First-principles data

According to r2SCAN+rVV10, C<sub>8</sub>H<sub>12</sub>CuN<sub>4</sub>O<sub>6</sub>V<sub>2</sub> in P2<sub>1</sub>/c, No. 14 has a net magnetic moment of the monolayer of 1 μB per formula unit, a layer height h from lowest to highest nucleus of 8.50 Å, a centre-to-centre layer separation in the crystal of 7.41 Å and a shortest interatomic distance between layers of 2.32 Å.

At the r2SCAN+rVV10 level, TcCl<sub>3</sub> (technetium trichloride) in C2/m, No. 12 shows a net magnetic moment of the monolayer of 1 μB per formula unit, a layer height h from lowest to highest nucleus of 3.20 Å, a monolayer strain on release from the crystal of 0.0 %, a centre-to-centre layer separation in the crystal of 5.91 Å and a shortest interatomic distance between layers of 3.47 Å.